formula  space group  system  method  result
rhombohedral PtAg2F6  R-3, #148  -  GGA-PBEsol  Hill-averaged shear modulus G_H 5.82 GPa; polycrystalline Young's modulus (Hill) 16.04 GPa; elastic tensor component C11 46.73 GPa; elastic tensor component C12 31.75 GPa; elastic tensor component C13 13.97 GPa
rhombohedral GaNb2C  R3m, #160  -  GGA-PBEsol  product of resistivity and electron mean free path in the ab plane 9.849 10⁻¹⁶ Ω m²; c-axis resistivity scaling figure of merit (ρ_0λ) 41.52 10⁻¹⁶ Ω m²
tetragonal ZnNi3La2Si4  P-4m2, #115  -  r²SCAN  unscreened intraband plasma energy 4.39 eV; lowest bare plasma energy over all polarisations 2.77 eV; energy of the lowest plasmon mode 15.30 eV; α_s (opaque sample) 46 %; VLT (10 nm film) 32 %; width of the photon-energy range with hyperbolic dispersion 0.00 eV
hexagonal Ga3RuY3Si2  P-62m, #189  -  r²SCAN  EFG tensor eigenvalue V_zz for Ga -11.3 ×10²¹ V/m²; EFG asymmetry parameter η at the Ga site 0.27; magnitude of the Ga quadrupole coupling constant 46.9 MHz; highest ν_NQR(Ga) 23.7 MHz; EFG tensor eigenvalue V_zz for Si -3.69 ×10²¹ V/m²; EFG asymmetry parameter η at the Si site 0.00
orthorhombic MgCaSrSbAs  Cmc2_1, #36  calcium vacancy (VCa)  HSE  transition level ε(+2/−1) measured from the VBM 0.19 eV; transition level ε(+2/−1) measured down from the CBM 1.37 eV; transition level ε(−1/−2) measured from the VBM 0.21 eV; transition level ε(−1/−2) measured down from the CBM 1.35 eV
Cs2AuH  Cmcm  -  r²SCAN+rVV10  K_0 13 GPa
C14H20ClN  P21  -  r²SCAN+rVV10  hole mass along the a-axis 1.6 m_e; hole effective mass along the b axis 2.2 m_e
cubic InIrRhTi  F-43m, #216  -  r²SCAN  volume 15.7 Å³ per atom